DFT results

Within DFT (r2SCAN), ordered Sc3As0.5P1.5 in P2_1/m is found to have a g(EF) of 0.60 per eV per atom.
Within DFT (r2SCAN), Ni6SnTe2 in I4mm is found to have a g(EF) of 0.56 per eV per atom.